Ni3Si on a Si(100) substrate, with interfacial Sr
functional: r2SCAN
energy per unit interface area: 0.47 J/m²

CuSe2 on a ZnO(000-1) substrate
functional: r2SCAN
energy per unit interface area: 1.00 J/m²

TiTe on a 4H-SiC(0001) substrate
functional: r2SCAN
energy per unit interface area: 1.50 J/m²

MoSi2 on a Si(111) substrate, with interfacial Sc
functional: r2SCAN
energy per unit interface area: 1.21 J/m²